r²SCAN predicts that copper mercury aluminum sulfide (CuHg2AlS4) [No. 82] has a net moment per formula unit of 0.00 μB.

r²SCAN predicts that MgCu2-type Al2Ca has a net moment per formula unit of 0.00 μB.